orthorhombic Ta2Al3Sn (space group #69) / DFT-HSE06 (remark: doubtful: the cell and its end members may not have kept one structure) / energy of mixing from TaSn2 and TaAl2 in the I4/mcm structure -30.26 meV/atom